- BiInTe2 [R3m], H_i, growth conditions giving the lowest defect formation energy: r2SCAN+rVV10 with HSE06 band edges (remark: The perfect crystal gains by a distortion that a defect or a carrier set off in another calculation, so it is probably unstable at 0 K, and these numbers are for the undistorted form) formation energy with Fermi level in mid gap 0.88 eV
- FeB-type YPt: r2SCAN meta-GGA compliances at 0 K (S11) 14.4 1/TPa, compliances at 0 K (S22) 15.6 1/TPa, compliances at 0 K (S33) 11.6 1/TPa, compliances at 0 K (S12) -7.53 1/TPa, compliances at 0 K (S13) -1.88 1/TPa, compliances at 0 K (S23) -6.76 1/TPa
- LaNiIn [P-62m]: r2SCAN meta-GGA highest mode slope 5.0 cm-1/GPa, highest mode Gruneisen parameter 2.12, least Gruneisen parameter of modes from 50 cm-1 1.3, bulk modulus 76 GPa
- Co4P6N12S [I-43m]: DFT-LDA (remark: not the ground state; doubtful: it includes the strain energy of another functional's geometry) formation energy -0.56 eV/atom